Formula	Space group	Case	Method	Remark	Result
La2O	P4/mmm	-	r2SCAN meta-GGA	-	highest mode slope 9.5 cm-1/GPa; highest mode Gruneisen parameter 2.47; least Gruneisen parameter of modes from 50 cm-1 0.8; bulk modulus 73 GPa
HfGeTe4	Cmc21	-	HSE06 with spin–orbit coupling	-	undoped conductivity over relaxation time (c, 300 K) 7.2e-06 ×10¹⁸ per Ω m s; undoped conductivity over relaxation time (c, 600 K) 0.0094 ×10¹⁸ per Ω m s; undoped conductivity over relaxation time (c, 900 K) 0.13 ×10¹⁸ per Ω m s
SnB2TiS6	R-3	(0001) in-plane biaxial strain of +1%	HSE06 hybrid DFT	without LO-TO splitting	top optical phonon 822 cm⁻¹
RbLiZnCl4	P21/m	-	HSE06 hybrid DFT	-	computed band gap 5.82 eV
LaNi3AuGa	P2/m	-	r2SCAN meta-GGA	-	nearest neighbours (Ni–Ni) 2.45 Å; nearest neighbours (Ni–Ga) 2.46 Å; nearest neighbours (Ni–Au) 2.66 Å; nearest neighbours (La–Ni) 2.90 Å
La6RhP2S3	C2/m	-	r2SCAN+rVV10	-	reflectance (450 nm) 33 %; reflectance (550 nm) 28 %; reflectance (633 nm) 24 %; reflectance (650 nm) 24 %
YW4O12	Fmmm	-	r2SCAN+U	-	net moment 0.00 μB per atom
Ag3TaTe2Se2	Cmm2	-	r2SCAN+rVV10	-	volume 30.5 Å³ per atom
Cd3BeSe4	P-43m	(210) surface, ending in Se over 2 Cd and, on the other side, ending in Se over CdBe	r2SCAN+rVV10	-	mean surface energy 0.72 J/m²; filled surface states above valence top 0.98 eV; mean tensile surface stress averaged over directions 0.2 N/m
LiCa2SiN3	P21/c	at T = 600 K	r2SCAN meta-GGA	-	median free path (heat carriers) 10 nm; median speed (heat carriers) 3.7 km/s; median lifetime (heat carriers) 2.5 ps
Pb3Si13	R3m	under an applied pressure of 2 GPa	CHGNet 0.3.0 (machine-learned potential)	-	volume 22.7 Å³ per atom
TiZn16	Cmcm	-	r2SCAN meta-GGA	-	nearest neighbours (Zn–Zn) 2.48 Å; nearest neighbours (Ti–Zn) 2.71 Å
RbLiMgO2	C2/m	treated as non-magnetic	r2SCAN meta-GGA	-	density 3.45 g/cm³; cohesive energy 4.04 eV/atom
Ti2Ag	I4/mmm	-	r2SCAN meta-GGA	-	electrons per atom (filled shells, Ti 3d) 2.9; band centre from the Fermi level (filled shells, Ti 3d) -1.39 eV; electrons per atom (filled shells, Ag 4d) 9.7; band centre from the Fermi level (filled shells, Ag 4d) -5.44 eV
V6RuIr5	Cmmm	-	r2SCAN meta-GGA	-	computed band gap with spin-orbit coupling 0.00 eV
AgTe2Se	I4/mmm	-	r2SCAN+rVV10	-	states at Fermi level with spin-orbit coupling 0.50 per eV per atom
Ba3C	Cmme	same cell size and shape as Ba3O	r2SCAN meta-GGA	-	mean distance to the nearest neighbour 3.113 Å; mean distance from the C site to its 4 nearest neighbours 2.629 Å
Ta3Ir4Zn	P2/m	-	DFT-LDA	-	volume 15.0 Å³ per atom
IrCuGaAl	Cmme	-	r2SCAN meta-GGA	-	interband ε2 (3 eV) 20; interband ε2 (5 eV) 11
K2Zn2Te2S	C2/m	-	r2SCAN+rVV10 shifted to the HSE06 gap	-	refractive index at long wavelengths 2.33; electronic permittivity 5.45; refractive index at 589 nm 2.51; birefringence at long wavelengths 0.120; birefringence at 589 nm 0.190; onset of direct absorption at 1 per μm 2.70 eV
ScMgZr2O	P4/mmm	-	r2SCAN meta-GGA	-	nearest neighbours (Sc–O) 2.19 Å; nearest neighbours (Zr–O) 2.27 Å; nearest neighbours (Mg–Zr) 3.15 Å
Hf(CN2)2	Pbcn	-	r2SCAN meta-GGA	-	volume 16.2 Å³ per atom
GaTi3N2	P63/mmc	-	PBEsol+DMFT at 600 K	-	magnetic ions' share of the states at the poorer edge of the gap by DMFT, taken as 0 if there is no gap or a wide band sets it 0.00 %
TiMo3Se6Te2	Imm2	under an applied pressure of 4 GPa	TASK	-	density of states within about 0.4 eV of the Fermi level 0.368 states/eV per atom